Crystal & Symmetry & Functional & Lattice constant a [angstrom] & Unit cell dimension c [angstrom] \\
\hline
TiWN & P3m1 & DFT-PBEsol & 2.980 & 4.657 \\